First-principles data

Within PET-OMat-S (machine-learned potential), monoclinic yttrium cobalt rhodium germanide Y2Co2RhGe [C2/m, no. 12] is found to have a lowest zone-center optical phonon frequency (negative if imaginary) of 64.59 cm^-1.

Mg3Hg2Te5 [R3m] (at 4 GPa) was studied in PET-MAD-S 1.6 (machine-learned potential), where its lowest zone-center optical phonon frequency (negative if imaginary) equals 15.04 cm^-1.

Within SevenNet-l3i5 (machine-learned potential), cubic strontium zirconium fluoride SrZrF6 [Fm-3m, no. 225] is found to have a lowest zone-center optical phonon frequency (negative if imaginary) of -30.06 cm^-1.

Within PBEsol, tetragonal GeSe2 [I41/amd, no. 141] is found to have a lowest zone-center optical phonon frequency (negative if imaginary) of -26.29 cm^-1.

Within HSE06, cubic Laves phase LaNi2 is found to have a lowest zone-center optical phonon frequency (negative if imaginary) of 88.88 cm^-1.

tetragonal intermetallic CuFe2CoNi [P4mm, no. 99] was studied in PET-OMat-S (machine-learned potential), where its lowest zone-center optical phonon frequency (negative if imaginary) equals 58.41 cm^-1.

Within PBEsol, monoclinic NaSe2F2 [C2/m, no. 12] is found to have a lowest zone-center optical phonon frequency (negative if imaginary) of -59.95 cm^-1.

cubic Rb2SiCl6 [Fm-3m, no. 225] was studied in r²SCAN, where its lowest zone-center optical phonon frequency (negative if imaginary) equals 59.51 cm^-1, its average lattice thermal conductivity at 300 K equals 0.959 W/(m K) and its directionally averaged lattice thermal conductivity at 300 K without isotope scattering equals 0.979 W/(m K).

MgNiO2 [I41/amd] (+2% biaxial strain in the (001) plane, other dimensions held) was studied in PBEsol (remark: not the ground state), where its lowest zone-center optical phonon frequency (negative if imaginary) equals 178.6 cm^-1.

tetragonal intermetallic MgNb2Ni3 [P4/mmm, no. 123] (biaxially strained by +1.6% in the (001) plane, cell otherwise fixed) was studied in PBEsol, where its lowest zone-center optical phonon frequency (negative if imaginary) equals 91.71 cm^-1.

Within HSEsol, tetragonal tantalum germanide Ta2Ge [I4/mmm, no. 139] is found to have a lowest zone-center optical phonon frequency (negative if imaginary) of 174.5 cm^-1.

orthorhombic intermetallic Mg6La4CuAg [Fmm2, no. 42] was studied in SevenNet-l3i5 (machine-learned potential) (remark: doubtful: it relaxed to a cell whose proportions differ from the given one's by over 8%), where its lowest zone-center optical phonon frequency (negative if imaginary) equals -54.36 cm^-1.

Within SevenNet-0 (machine-learned potential), orthorhombic CdHg3TeSSe2 [Amm2, no. 38] is found to have a lowest zone-center optical phonon frequency (negative if imaginary) of 15.83 cm^-1.

orthorhombic Si2N2O [Cmc21, no. 36] ((100) biaxial strain, ε = +1.6%) was studied in r²SCAN, where its lowest zone-center optical phonon frequency (negative if imaginary) equals 164.0 cm^-1, its average lattice thermal conductivity at 300 K equals 87.34 W/(m K) and its directionally averaged lattice thermal conductivity at 300 K without isotope scattering equals 88.86 W/(m K).

tetragonal yttrium platinum oxide Y2PtO2 [I4/mmm, no. 139] was studied in PBEsol, where its lowest zone-center optical phonon frequency (negative if imaginary) equals 46.85 cm^-1.

tetragonal silver cadmium vanadium telluride Ag2CdVTe4 [I-42m, no. 121] was studied in SevenNet-0 (machine-learned potential), where its lowest zone-center optical phonon frequency (negative if imaginary) equals 25.08 cm^-1.